r2SCAN run on In4BiN3 (space group P-43m) finished: calculated bandgap = 0.00 eV
DD-r²SCANH run on Ba2CaO3 (space group Immm), in the Ba2SrO3 lattice finished: calculated bandgap = 4.47 eV